| formula | symmetry | method | MLIP-relaxed volume [Å³/atom] | ML-potential energy of formation for structures optimised with the same potential [eV/atom] | MLIP energy above competing phases (MLIP-relaxed structures) [meV per atom] |
|---|---|---|---|---|---|
| hexagonal RbNbF6 | P-6m2 | the learned potential PET-MAD, at its own relaxed structure and not DFT's | 17.88 | -3.303 | 119 |
| Sr3V2W2O12 | P4/mmm | the learned potential PET-OMATPES, at its own relaxed structure and not DFT's | 12.25 | -2.804 | 37 |
| rhombohedral Ca2Rh5SiB | R-3m | the learned potential PET-MAD, at its own relaxed structure and not DFT's | 15.82 | -0.639 | 78 |
| orthorhombic CoRh5As3 | Amm2 | the learned potential PET-OMATPES, at its own relaxed structure and not DFT's | 14.21 | -0.355 | 121 |
| K2Ru2F11 | I4/mmm | the learned potential PET-MAD, at its own relaxed structure and not DFT's | 17.58 | -2.138 | 77 |
| rhombohedral La3SbO3F3 | R3m | the learned potential PET-MAD, at its own relaxed structure and not DFT's | 18.31 | -3.721 | 43 |
| Ba4AgAuAl2 | Pm | the learned potential PET-MAD, at its own relaxed structure and not DFT's | 35.67 | -0.407 | 25 |
| tetragonal CaReH6 | P-4m2 | the learned potential PET-MAD, at its own relaxed structure and not DFT's | 8.10 | -0.134 | 187 |